At the r2SCAN level, HfWSiGe in Pmmm, no. 47 shows a unit cell volume (4 atoms) of 65.10 Å³.
According to r2SCAN, Ti3AlC in Pm-3m, no. 221 has a unit-cell volume of 72.35 Å³ and a number of atoms in the cell of 5.
At the r2SCAN level, SrMg2Rh in Cmcm, no. 63 shows a cell volume V (Z = 4) of 391.7 Å³ and a volume per atom of 24.48 Å³.
At the GAM level, Sc2SbS in R-3m shows a unit-cell volume (hexagonal axes, 12 atoms) of 257.5 Å³.